Computed values

Q: What does r²SCAN give for tetragonal La-Pt-Pb compound LaPtPb<sub>3</sub> [I4mm]?
A: The minimum optical phonon frequency ω<sub>min</sub> at the Γ point (imaginary modes negative) is 31.95 cm^-1.

Q: What does dielectric-dependent PBE0 give for amorphous Si<sub>0.6</sub>B<sub>0.4</sub>O<sub>0.72</sub>N<sub>0.72</sub> deposited on GaN (remark: a learned potential made the glass)?
A: The calculated electronic band gap of the insulating layer is 6.739 eV.

Task: estimate the PBEsol+DMFT result for orthorhombic vanadium molybdenum silicide (V<sub>3</sub>MoSi<sub>2</sub>) [Fmm2].
Answer: largest screened d-shell local moment in the paramagnetic phase 0.305 μB, largest instantaneous d-shell magnetic moment 1.915 μB and quasiparticle mass renormalisation 1.295

Q: What does r²SCAN give for tetragonal lanthanum platinum copper arsenide (La<sub>2</sub>Pt<sub>3</sub>CuAs<sub>4</sub>) [P-4m2]?
A: The Bader volume averaged over La sites is 21.3 Å^3, the Bader volume averaged over Pt sites is 21.7 Å^3, the Bader volume averaged over Cu sites is 14.2 Å^3 and the Bader volume averaged over As sites is 18.4 Å^3.

Q: What does r²SCAN give for ErK$_3$O$_6$Tb$_2$ [C2/m]?
A: The volume is 16.0 Å³/atom.

Q: What does r²SCAN give for triclinic Y<sub>3</sub>K<sub>9</sub>Si<sub>12</sub>O<sub>32</sub>F<sub>2</sub> [P-1]?
A: The energy offset between the first and second valence bands is 0.00 eV.

Q: What does r2SCAN+rVV10 give for NaLi2Ba3Ag2Po2Te6 [Cmm2]?
A: The modulus of rigidity is 17 GPa and the modulus of elasticity in tension is 45 GPa.

Q: What does HSE06 with r2SCAN's spin-orbit shift give for ZrS<sub>2</sub>/WSe<sub>2</sub> bilayer?
A: The calculated band gap of WSe<sub>2</sub> is 1.72 eV and the calculated band gap of ZrS<sub>2</sub> is 1.98 eV.

Q: What does r²SCAN give for ZrSi2 on Si(110), with segregated Ge?
A: The γ<sub>int</sub> is 1.30 J/m2.

Q: What does r2SCAN and r2SCAN+rVV10 give for monoclinic molybdenum oxide (MoO<sub>3</sub>) [Pc] (remark: signs depend on the cell's orientation)?
A: The 62 component of the linear electro-optic tensor r is 10.4 pm/V, the 53 component of the linear electro-optic tensor r is 5.54 pm/V, the 42 component of the linear electro-optic tensor r is 5.51 pm/V, the 11 component of the linear electro-optic tensor r is 4.40 pm/V, the 13 component of the linear electro-optic tensor r is -2.79 pm/V and the 33 component of the linear electro-optic tensor r is 2.69 pm/V.

Task: estimate the DD-RSH-CAM with spin-orbit coupling result for orthorhombic Sn<sub>5</sub>Al<sub>3</sub>Ir<sub>8</sub>Ta<sub>8</sub>Li<sub>3</sub> [Pmm2].
Answer: calculated band gap 0.98 eV

Task: estimate the HSE06 result for monoclinic copper gold fluoride (CuAu<sub>2</sub>F<sub>6</sub>) [C2/c].
Answer: calculated smallest direct gap 2.55 eV and calculated energy gap including spin-orbit interaction 2.38 eV

Q: What does r2SCAN+U give for rhombohedral MnBa<sub>2</sub>B<sub>6</sub>O<sub>12</sub> [R-3]?
A: The lattice vibrational free energy at 50 K is 106 meV atom⁻¹, the lattice vibrational free energy at 100 K is 105 meV atom⁻¹, the lattice vibrational free energy at 200 K is 96 meV atom⁻¹, the lattice vibrational free energy at 298 K is 81 meV atom⁻¹, the lattice vibrational free energy at 600 K is 8 meV atom⁻¹ and the lattice vibrational free energy at 1000 K is -138 meV atom⁻¹.

Task: estimate the r²SCAN result for Y3Co7Ga2 [R-3m].
Answer: partial DOS of Y 4d states at E<sub>F</sub> per eV and Y atom 0.39, partial DOS of Co 3d states at E<sub>F</sub> per eV and Co atom 0.70, partial DOS of Ga 4s states at E<sub>F</sub> per eV and Ga atom 0.016 and partial DOS of Ga 4p states at E<sub>F</sub> per eV and Ga atom 0.19

Task: estimate the r2SCAN+rVV10 result for a (0 0 1)-oriented surface of tetragonal barium gold sulfide (BaAu<sub>2</sub>S<sub>2</sub>) [I4<sub>1</sub>/amd] (terminated by a half-occupied layer of BaS<sub>2</sub> over 2 Au).
Answer: outward relaxation of surface Ba atoms relative to the slab center -0.17 angstrom and outward relaxation of surface S atoms relative to the slab center -0.03 angstrom

Task: estimate the r²SCAN result for tetragonal Ca-La-Ir compound CaLa<sub>2</sub>Ir<sub>2</sub> [P4/mbm].
Answer: CIELAB lightness 78, redness (a*) 2, CIE 1976 b* coordinate -3 and C* 3